| Compound | Space group | Functional | Result |
|---|---|---|---|
| ZnPt | P213 | PET-OMat-S (machine-learned potential) | volume of the unit cell (8 atoms) 120.1 Å³; volume per atom 15.01 Å³ |
| NbMoN2 | R-3m | DFT (PBE) | volume of the unit cell (hexagonal axes) 125.9 Å³; number of formula units Z 3; volume per atom 10.49 Å³ |
| Ta3Mo2Fe | P4/mmm | DFT (PBEsol) | cell volume V (Z = 1) 93.38 Å³; volume per atom 15.56 Å³ |
| Ba6Sr2MgCa3 | Imm2 | HSE06 hybrid DFT | unit cell volume 1298 Å³; number of atoms in the cell 24 |
| La3N2Se | C2/m | MACE-MPA-0 (machine-learned potential) | unit cell volume 259.3 Å³; number of formula units Z 2 |
| rock-salt zirconium mononitride | Fm-3m | RPBE+SOC | volume of the unit cell (Z = 4) 98.51 Å³ |
| ZrCoSi2 | R-3m | SG4 | unit-cell volume (hexagonal axes, Z = 3) 170.6 Å³; volume per atom 14.22 Å³ |
| Cu5Zn4In | P4/mmm | r2SCAN meta-GGA | cell volume V 132.7 Å³; number of atoms in the cell 10; volume per atom 13.27 Å³ |
| KCa2InCl6 | R3 | DFT-LDA | unit-cell volume (hexagonal axes, Z = 3) 822.4 Å³ |
| Ba2N2Te | C2/m | r2SCAN+D3 | cell volume V 275.4 Å³; number of atoms in the cell 10 |
| iron trialuminide | P42/mnm | DFT (PBEsol) | cell volume V (16 atoms) 243.9 Å³ |
| CsGeBr2Cl | Cm | r2SCAN+rVV10 | volume of the unit cell 336.9 Å³; number of formula units Z 2 |
| Cu2ZnSiSe2Te2 | Fmm2 | DFT (PBEsol) | unit cell volume 745.5 Å³; number of atoms in the cell 32 |
| NaRbBi2S4 | C2 | PET-OMAD-S (machine-learned potential) | cell volume 447.2 Å³; number of formula units Z 2 |
| CrPSe3 | C2/m | r2SCAN meta-GGA | unit cell volume 480.6 Å³; number of formula units Z 4; volume per atom 24.03 Å³ |
| Nd3Ga3Ge2O10S3 | P-62c | HSE06+D3 | volume of the conventional unit cell 627.5 Å³; number of atoms in the cell 42 |
| HfGeTiO6 | P3m1 | MACE-MPA-0 (machine-learned potential) | unit cell volume (9 atoms) 88.64 Å³; volume per atom 9.849 Å³ |
| HfTa3C4 | Cmmm | DFT (PBEsol) | unit cell volume (16 atoms) 179.4 Å³; volume per atom 11.21 Å³ |
| Ru2IrZn6Pd3 | Cmmm | DFT (PBEsol) | unit cell volume (24 atoms) 322.7 Å³ |
| CaTl2Bi | P4/mmm | r2SCAN+rVV10 | cell volume 117.1 Å³; number of atoms in the cell 4 |
| YNi2Ga | R-3m | HSE06 hybrid DFT | volume of the unit cell (hexagonal axes, 12 atoms) 197.7 Å³ |
| Hf2IrAl3 | P21/m | r2SCAN meta-GGA | unit cell volume 210.6 Å³; number of atoms in the cell 12; volume per atom 17.55 Å³ |
| Sc4O | P2/m | r2SCAN meta-GGA | cell volume 96.15 Å³; number of formula units Z 1; volume per atom 19.23 Å³ |
| H4SnNI3 | R3 | HSE06 hybrid DFT | unit cell volume (hexagonal axes) 770.1 Å³; number of formula units Z 3; volume per atom 28.52 Å³ |
| RhCo5Ni4 | P3m1 | SevenNet-0 (machine-learned potential) | cell volume (10 atoms) 114.6 Å³ |
| NaLiY2Te4 | P2/m | r2SCAN+rVV10 | cell volume 238.7 Å³; number of atoms in the cell 8 |
| Ga2AlInO6 | R3 | PET-OMat-S (machine-learned potential) | volume of the unit cell (hexagonal axes, 30 atoms) 312.7 Å³ |
| KAlTe2 | C2/c | r2SCAN meta-GGA | conventional cell volume 596.0 Å³; number of atoms in the cell 16; volume per atom 37.25 Å³ |
| Cu3PSb | Pmm2 | DFT (PBE) | unit cell volume 86.48 Å³; number of formula units Z 1 |
| KPbTa2O6 | Fm-3m | DFT-LDA | unit-cell volume (40 atoms) 504.8 Å³; volume per atom 12.62 Å³ |
| CaPt3O6 | Cmmm | r2SCAN meta-GGA | unit-cell volume (20 atoms) 237.6 Å³ |
| Nb2Ni2Sn | P42/mnm | r2SCAN meta-GGA | conventional cell volume (20 atoms) 306.2 Å³ |